Crystal & Symmetry & Theory & Remark & Result \\
\hline
Ba2ThS4 & Pbam & r²SCAN & - & cell volume 432.3 Å³; number of atoms in the cell 14; volume per atom 30.88 Å³ \\
NaIrS$_{2}$ & P6$_{3}$/mmc, hexagonal & vdW-DF-cx & - & cell volume 144.7 Å³; number of formula units Z 2; volume per atom 18.09 Å³ \\
LaNi2Sn2 & I4/mmm & GGA-PBEsol & - & cell volume (Z = 2) 202.3 Å³; volume per atom 20.23 Å³ \\
SnGeBi$_{2}$Sb$_{2}$Te$_{8}$ & P2, monoclinic & r²SCAN & - & cell volume 486.4 Å³; number of formula units Z 1 \\
CdHg$_{6}$Se$_{5}$Te$_{2}$ & R3m, rhombohedral & HSE & - & cell volume (hexagonal axes) 1305 Å³; number of formula units Z 3 \\
Mg$_{2}$Zn$_{3}$O$_{5}$ & R3m, rhombohedral & MACE-MPA-0 (machine-learned potential) & - & cell volume (hexagonal axes) 370.0 Å³; number of formula units Z 3; volume per atom 12.33 Å³ \\
Al$_{8}$C$_{3}$Ge$_{3}$ & C2/m, monoclinic & GGA-PBEsol & - & cell volume (28 atoms) 444.5 Å³ \\
FeB$_{3}$C & P2$_{1}$/c, monoclinic & GGA-PBE & - & cell volume 145.4 Å³; number of formula units Z 4 \\
Bi4TeSe & P-3m1 & GGA-PBE & - & cell volume 406.1 Å³; number of atoms in the cell 12 \\
TiNi$_{3}$Al$_{5}$ & Imm2, orthorhombic & r²SCAN & - & cell volume (18 atoms) 273.4 Å³ \\
PrLuSe$_{3}$ & Cmcm, orthorhombic & r2SCAN+D4 & - & cell volume (Z = 4) 522.4 Å³ \\
FePtNi$_{2}$ & Imma, orthorhombic & MACE-MPA-0 (machine-learned potential) & - & cell volume (Z = 4) 201.6 Å³ \\
CaNi$_{3}$ZnAl & P2/m, monoclinic & AM05 & - & cell volume 87.49 Å³; number of formula units Z 1 \\
MgLaRhSi2 & I-4m2 & GGA-PBEsol & - & cell volume 183.7 Å³; number of atoms in the cell 10; volume per atom 18.37 Å³ \\
MgAl$_{2}$S$_{4}$ & R-3m, rhombohedral & r2SCANh & - & cell volume (hexagonal axes) 441.0 Å³; number of formula units Z 3; volume per atom 21.00 Å³ \\
TaNb3Co4Si4 & P-43m & GAM & - & cell volume 173.0 Å³; number of formula units Z 1; volume per atom 14.42 Å³ \\
MgMnS$_{2}$ & Pbcn, orthorhombic & r²SCAN & - & cell volume (Z = 4) 280.2 Å³ \\
Ti2Ta2In & R-3m & r²SCAN & - & cell volume (hexagonal axes, 15 atoms) 272.9 Å³; volume per atom 18.19 Å³ \\
YSF & P-6m2 & DFT-LDA & - & cell volume (Z = 1) 47.70 Å³ \\
AuCu$_{3}$Sn$_{4}$ & C2/m, monoclinic & GGA-PBEsol & - & cell volume 313.6 Å³; number of formula units Z 2 \\
Ca5As8 & C2/m & optPBE-vdW & - & cell volume 678.5 Å³; number of formula units Z 2; volume per atom 26.10 Å³ \\
Pb$_{2}$Mg(BO$_{3}$)$_{2}$ & R-3m, rhombohedral & r2SCAN+rVV10 & - & cell volume (hexagonal axes) 378.8 Å³; number of atoms in the cell 33 \\
NaCaBiMoO6 & P21 & r²SCAN & - & cell volume 259.8 Å³; number of formula units Z 2 \\
Ti$_{3}$In$_{2}$Ga & Cmmm, orthorhombic & r²SCAN & - & cell volume 214.9 Å³; number of atoms in the cell 12 \\
ferberite (FeWO$_{4}$) & - & r2SCAN+D3 & D3 may have made this false & cell volume (Z = 2) 131.9 Å³ \\
AcAs & Fm-3m & LAK & - & cell volume (8 atoms) 276.8 Å³ \\
LiCuInAlTe$_{2}$S$_{2}$ & P1, triclinic & GGA-PBEsol & - & cell volume (8 atoms) 193.4 Å³; volume per atom 24.17 Å³ \\
MgCrMoO$_{4}$ & C2, monoclinic & HSE & - & cell volume 304.1 Å³; number of atoms in the cell 28 \\
Nb$_{8}$Ag$_{3}$Pd & C2/m, monoclinic & r²SCAN & - & cell volume 417.0 Å³; number of formula units Z 2 \\
TaSbO$_{5}$ & P2/m, monoclinic & r²SCAN & - & cell volume 190.3 Å³; number of atoms in the cell 14 \\
K$_{2}$HgO$_{2}$ & I4/mmm, tetragonal & GGA-PBEsol & - & cell volume (10 atoms) 211.3 Å³; volume per atom 21.13 Å³ \\
wurtzite SiGe & P6$_{3}$mc, hexagonal & r²SCAN & - & cell volume (4 atoms) 85.20 Å³; volume per atom 21.30 Å³ \\